Calculated properties

Calculations on Sr3SSe2 (P-3m1, #164) with MACE-MPA-0+D3(BJ) (machine-learned potential) (remark: without LO-TO splitting) yield a highest zone-center phonon of 232 cm⁻¹.
With r2SCAN, we obtain for Ti6PdPt (Pm-3, #200) a mean spins with what they induce (Ti) of 0.55 μB.
Calculations on La2PTe (R-3m, #166) with r2SCAN+rVV10 yield a bulk modulus of 69 GPa.
With HSE12, we obtain for stannite-type CZGSe a calculated band gap of 1.16 eV. Measurements on Cu2ZnGeSe4 (phase not stated) find a band gap of 1.63 eV (direct).
Calculations on BaLaCuSeS2 (Cmcm, #63) with r2SCAN+rVV10 shifted to the HSE06 gap yield a calculated onset above band gap of 0.45 eV, an onset of direct absorption at 10 per μm of 3.74 eV, a direct absorption at 589 nm of 0.00 per μm and an efficiency of an ideal solar cell 0.5 μm thick by direct absorption of 8.5 %.
Calculations on Sr2Au4InSn3 (C222, #21) with r2SCAN yield a lattice constant a of 6.587 Å, a lattice constant b of 6.596 Å and a lattice constant c of 11.47 Å.
With r2SCAN, we obtain for Co2AuSi4 (R-3m) a mean Bader basin volume (Co) of 12.8 Å³, a mean Bader basin volume (Au) of 21.7 Å³ and a mean Bader basin volume (Si) of 12.3 Å³.
Calculations on W5TiAl2 (P-4m2, #115) with PBEsol (remark: without LO-TO splitting) yield a highest zone-center phonon of 354 cm⁻¹.
Calculations on marcasite-type ruthenium diantimonide with r2SCAN with HSE06 band edges yield a p type limit above valence band of -0.62 eV and a n type limit below conduction band of -1.20 eV.
With r2SCANh, we obtain for Li2Zn4W4SiO16F6 (C2/m, #12) a static dielectric constant of 12.9.
With r2SCAN, we obtain for Ca2Au8Zn3Ga (C222, #21) a quadrupole coupling size (Ga) of 5.04 MHz and a highest NQR line (Ga) of 2.52 MHz.
With r2SCAN, we obtain for Pt2Ag4Au5 (C2/m) a colour CIELAB (L*) of 84, a colour CIELAB (a*) of 1, a colour CIELAB (b*) of 8 and a colour CIELAB (C*) of 8.
Calculations on a (10-10)-oriented SrIrZn2 surface (P63/mmc, #194) (3.7 Å thick film) with r2SCAN yield a mean distance to the nearest neighbour of 2.649 Å, a distance between the film's outermost nuclei of 2.625 Å and a shortest distance between two atoms of 2.528 Å.
Calculations on SrTi4(AsO4)6 (R-3, #148) with r2SCAN yield a mean phonon frequency (Sr) of 107 cm-1, a mean phonon frequency (Ti) of 320 cm-1, a mean phonon frequency (As) of 332 cm-1 and a mean phonon frequency (O) of 459 cm-1.
Calculations on VCoIrGa (F-43m, #216) with r2SCAN yield a formation energy of -0.48 eV per atom.
Calculations on TaMoSb (P4/nmm, #129) with r2SCAN+rVV10 yield a states at Fermi level with spin-orbit coupling of 0.54 per eV per atom.